{"formula": "orthorhombic AgCaO4P", "sg": "Cmcm, No. 63", "xc": "DFT-r2SCAN", "net magnetic moment [μB per formula unit]": 0.00}
{"formula": "cubic Fe4MnTi", "sg": "F-43m, No. 216", "xc": "rSCAN", "remark": "doubtful", "net magnetic moment [μB per formula unit]": 11.32}
{"formula": "rhombohedral Al2C3Mn5", "sg": "R-3m, No. 166", "xc": "DFT-PBEsol", "remark": "another spin order may be lower", "net magnetic moment [μB per formula unit]": 7.95}
{"formula": "Hf3Ni3Sb4", "sg": "I-43d", "xc": "r²SCAN+rVV10", "net magnetic moment [μB per formula unit]": 0.00}